{"compound": "tetragonal Sm₂InGe₂", "space_group": "P4/mbm", "method": "PBEsol, harmonic", "vibrational entropy at 298 K by PBEsol [J/(mol K)]": 203.5, "lowest phonon among the waves that double the cell (negative if imaginary) by PBEsol [cm⁻¹]": 47, "highest phonon at Γ without the LO shift by PBEsol [cm⁻¹]": 220, "mean phonon frequency by PBEsol [cm⁻¹]": 121, "zero-point energy by PBEsol [meV per atom]": 22.5, "ratio of the lowest phonon gap's upper edge to its lower (1 if there is no gap) by PBEsol": 1.1}
{"compound": "elpasolite Cs₂LiYCl₆", "method": "PBEsol, harmonic", "vibrational entropy at 298 K by PBEsol [J/(mol K)]": 428, "lowest phonon among the waves that double the cell (negative if imaginary) by PBEsol [cm⁻¹]": 35, "highest phonon at Γ without the LO shift by PBEsol [cm⁻¹]": 281, "mean phonon frequency by PBEsol [cm⁻¹]": 127, "zero-point energy by PBEsol [meV per atom]": 23.7, "ratio of the lowest phonon gap's upper edge to its lower (1 if there is no gap) by PBEsol": 1.08}
{"compound": "SmCo2B2", "space_group": "I4/mmm", "method": "PBEsol, harmonic", "vibrational entropy at 298 K by PBEsol [J/(mol K)]": 102.0, "lowest phonon among the waves that double the cell (negative if imaginary) by PBEsol [cm⁻¹]": 91, "highest phonon at Γ without the LO shift by PBEsol [cm⁻¹]": 613, "mean phonon frequency by PBEsol [cm⁻¹]": 343, "zero-point energy by PBEsol [meV per atom]": 63.9, "ratio of the lowest phonon gap's upper edge to its lower (1 if there is no gap) by PBEsol": 1.34}
{"compound": "trigonal NdAl₂Ge₂", "space_group": "P-3m1", "method": "PBEsol, harmonic", "vibrational entropy at 298 K by PBEsol [J/(mol K)]": 160.5, "lowest phonon among the waves that double the cell (negative if imaginary) by PBEsol [cm⁻¹]": 56, "highest phonon at Γ without the LO shift by PBEsol [cm⁻¹]": 298, "mean phonon frequency by PBEsol [cm⁻¹]": 183, "zero-point energy by PBEsol [meV per atom]": 34.0, "ratio of the lowest phonon gap's upper edge to its lower (1 if there is no gap) by PBEsol": 1.26}